[r²SCAN+rVV10] GeNb3Te6 (Pnma): unit cell volume (40 atoms) = 1065 Å³, volume per atom = 26.63 Å³
[PET-OMAD-S (machine-learned potential)] InBNP (P3m1): unit cell volume (Z = 1) = 54.99 Å³
[r²SCAN+rVV10] gadolinium polonide (P-6m2): unit cell volume (Z = 1) = 64.32 Å³
[r²SCAN+U] Fr2LiMnO4 (Cmc21): unit cell volume = 626.2 Å³, number of formula units Z = 4
[r²SCAN+rVV10] Cs2Sr3Br8 (C2/m): unit cell volume = 1151 Å³, number of atoms in the cell = 26
[r²SCAN+U] BiMoO4 (Pnc2): unit cell volume (Z = 2) = 157.4 Å³
[PBEsol] zinc-blende titanium monocarbide: unit cell volume = 102.9 Å³, number of atoms in the cell = 8
[PBEsol] YHgGa2Al (F222): unit cell volume (20 atoms) = 391.2 Å³
[PET-OMAD-S (machine-learned potential)] MgZn3Hg2S5Se (Cm): unit cell volume (Z = 2) = 530.6 Å³, volume per atom = 22.11 Å³
[PET-OMat-S (machine-learned potential)] HgZn3S2Te2 (P3m1): unit cell volume = 210.9 Å³, number of formula units Z = 1, volume per atom = 26.37 Å³
[PBEsol] VPd2Cu (P4/mmm): unit cell volume = 53.31 Å³, number of formula units Z = 1
[SevenNet-l3i5 (machine-learned potential)] Na4RuIrO6 (C2): unit cell volume = 281.8 Å³, number of formula units Z = 2
[r²SCAN-L] SnGeBi4Se8 (R3m): unit cell volume (hexagonal axes, 42 atoms) = 1355 Å³
[PBEsol] Cd2Zn4SSe5 (Cm): unit cell volume (24 atoms) = 569.3 Å³
[MACE-MPA-0 (machine-learned potential)] CsYHgSe3 (Cmcm): unit cell volume = 787.0 Å³, number of atoms in the cell = 24
[r²SCAN+rVV10] SrTeSe2 (Pmn21): unit cell volume = 251.5 Å³, number of formula units Z = 2
[PBE] CoNiAs2 (Pnnm): unit cell volume = 113.0 Å³, number of formula units Z = 2
[r²SCAN+rVV10] Ca2MnI6 (P-31m): unit cell volume = 342.9 Å³, number of formula units Z = 1
[r2SCAN] V2Pt3Zn (P4/mmm): unit cell volume (6 atoms) = 84.39 Å³
[r2SCAN] LuFe2Co (R-3m): unit cell volume (hexagonal axes) = 531.7 Å³, number of atoms in the cell = 36
[r2SCAN] LaMnCuGe2 (P4/nmm): unit cell volume (10 atoms) = 189.4 Å³
[r2SCAN] PdCr3S6 (R-3): unit cell volume (hexagonal axes, 30 atoms) = 529.2 Å³, volume per atom = 17.64 Å³
[r2SCAN] Na7In2IO10 (C2/m): unit cell volume = 495.2 Å³, number of atoms in the cell = 40, volume per atom = 12.38 Å³
[PET-MAD-S 1.6 (machine-learned potential)] Cd6MgZnS6Se2 (Fmm2): unit cell volume = 1600 Å³, number of formula units Z = 4